{"compound": "B4 MgSe", "method": "HSEsol", "calculated minimum direct band gap [eV]": 3.523, "experiment": "MgSe (zinc blende, F-43m): band gap = 4.05 eV (300 K)"}